Simulation summary

InZn$_{3}$AgS$_{5}$ (No. 1), electron transport by HSE06 + spin-orbit coupling => (S²σ/τ)_max at room temperature 1.8 ×10¹⁰ W/(m K² s), (S²σ/τ)_max at T = 600 K 4.9 ×10¹⁰ W/(m K² s), (S²σ/τ)_max at T = 900 K 8.6 ×10¹⁰ W/(m K² s)
La6WO12 (R-3) by DFT-HSE06 => calculated minimum direct band gap 4.60 eV
TiCu2 (I4/mmm) by DFT-r2SCAN => reflectance at 450 nm 44 %, reflectance at 550 nm 54 %, reflectance at 633 nm 51 %, reflectance at 650 nm 51 %
Co$_{9}$LuHf$_{2}$ (No. 166) by PET-OMat-S (machine-learned potential) => VRH shear modulus G 65.12 GPa, modulus of elasticity (Hill average) 170.5 GPa, elastic constant C$_{11}$ 236.2 GPa, elastic constant C$_{12}$ 116.7 GPa, elastic constant C$_{13}$ 92.70 GPa, elastic constant C$_{33}$ 264.9 GPa
BiScTe3 (P2/m), temperature: 300 by r²SCAN+rVV10 => max. principal κ$_{L}$ (300 K, BTE, r2SCAN) 3.08 W/m-K, isotopically pure average lattice thermal conductivity at room temperature (r2SCAN, BTE) 2.30 W/m-K, τ$_{4ph}$⁻¹/τ$_{tot}$⁻¹ for heat-carrying modes (r2SCAN-BTE, T = 300 K) 6.6 %, cutoff MFP giving half of the total lattice thermal conductivity at room temperature by the BTE with the r2SCAN meta-GGA 55.9 nm, phononic thermal conductivity κ$_{ph}$ parallel to the crystallographic a axis at room temperature from the BTE at the r2SCAN level 2.96 W/m-K, κ$_{ph}$(300 K) parallel to b from the Peierls–Boltzmann equation at the r²SCAN level 3.08 W/m-K
BaMn$_{2}$O$_{9}$P$_{2}$ (No. 5) by r²SCAN+U, quasi-harmonic to first order => average linear thermal expansion coefficient at room temperature (r2SCAN+U) 6.0 ppm/K, r²SCAN+U average coefficient of linear thermal expansion between 300 and 1000 K 7.2 ppm/K, thermodynamic Grüneisen parameter at room temperature from r2SCAN with a Hubbard U correction 0.49, (∂p/∂T)_V (300 K, r2SCAN+U) 1.02 MPa/K
GaLaTe$_{2}$ (No. 11), iodine at the tellurium position, 2e site (0.7, 0.25, 0.42) by DD-RSH-CAM => (0/+) thermodynamic transition level above the valence band edge 1.37 eV, (0/+) thermodynamic transition level below the conduction band edge 0.00 eV
AlV$_{3}$ (No. 223) by DFT-r2SCAN => volume 13.7 Å³ per atom
SiB$_{6}$ (No. 166) by DFT-r2SCAN => magnetic moment 0.08 μB/atom
A15 SnNb$_{3}$, tungsten at the tin position, 1-in-8 replacement by r²SCAN+D3(BJ) => DOS near E$_{F}$ (about ±0.4 eV) 0.964 states/eV per atom
AlCuRhTi (No. 216) by DFT-r2SCAN => bulk modulus B$_{0}$ 179 GPa
GaAs (No. 136), hole-type charge carriers by r²SCAN + spin-orbit coupling (remark: The undoped crystal's own electrons and holes change the coefficient by 10 μV/K or more up to 10¹⁸ per cm³ at 900 K, and the second set's often at heavier doping and lower temperature too. Those values hang on the gap, and on giving electrons and holes the same relaxation time. r2SCAN usually makes a gap too narrow. HSE06 gives these bands a gap of 1.24 eV) => (PF/τ)_max (300 K, abs(S) ≥ 100 μV/K) 4.7 ×10¹⁰ W/(m K² s), (PF/τ)_max (600 K, abs(S) ≥ 100 μV/K) 15 ×10¹⁰ W/(m K² s)
Te3Br (P-1) by r²SCAN+rVV10 shifted to the HSE06 gap => long-wavelength refractive index 3.62, high-frequency dielectric constant ε$_{∞}$ 13.1, n at 589 nm 4.93, birefringence Δn at long wavelengths 0.767, optical birefringence at 589 nm 1.667, energy at which direct absorption first reaches 1 per micrometre 1.47 eV
P63/mmc NiAs(10-10) on Pnma CaMnO3(100) by r²SCAN+rVV10 => d$_{min}$ (film–substrate) 1.82 angstrom, interface dipole barrier -0.35 eV
c-BN(110)/rhombohedral YOF(0001) heterostructure by r²SCAN+rVV10 with HSE06 band edges => VBO (BN relative to YOF) 1.04 eV, CBO (BN relative to YOF) 0.17 eV
La3MnPd12 (P4/mmm) by DFT-r2SCAN => formation energy from the elements -0.69 eV atom⁻¹
TaCu$_{2}$LaBa$_{2}$O$_{8}$ (No. 123) by DFT-r2SCAN => bulk modulus B$_{0}$ 140 GPa
cubic SrF$_{2}$(110)/β-K$_{2}$SO$_{4}$(100) heterostructure, lattice match 2 by r²SCAN+rVV10 with HSE06 band edges => VBO (SrF$_{2}$ relative to K$_{2}$SO$_{4}$) -1.73 eV, CBO (SrF$_{2}$ relative to K$_{2}$SO$_{4}$) -0.240 eV
AgPF$_{6}$ (No. 166) by DFT-HSE06 => high-frequency dielectric constant ε$_{∞}$ 2.18, refractive index (RI) 1.48, birefringence Δn 0.025, normal-incidence reflectance below the band gap 0.037, electronic contribution to the polarizability 6.16 Å³ per formula unit
Sn$_{2}$Rb$_{6}$O$_{3}$Br$_{4}$ (No. 164) by r²SCAN+rVV10 => magnetic moment 0.00 μB/atom
CuMn2Te2 (P4mm) by DFT-r2SCAN => mass per unit volume 6.39 g/cm³, formation energy with respect to competing phases 221 meV atom⁻¹, cohesion energy 3.24 eV atom⁻¹, electronic density of states at the Fermi level N(E$_{F}$) 0.28 per eV per atom
(10$\bar{1}$)-oriented Sc$_{2}$Se$_{3}$ surface (No. 15), top layer Sc$_{2}$Se$_{3}$, then Sc$_{2}$Se$_{3}$, from the bulk band edges by DFT-HSE06 => CBM depth below vacuum 4.33 eV
HfTiS4 (C2/m) by DFT (LDA) => formation energy from the elements -1.77 eV atom⁻¹
La4Pt2O (I4/mmm) by DFT-r2SCAN => optical absorption per unit volume of a small spherical particle in water between 400 and 700 nm 22 μm²/μm³, optical absorption per unit volume of a small spherical particle in water between 700 and 1350 nm 8.9 μm²/μm³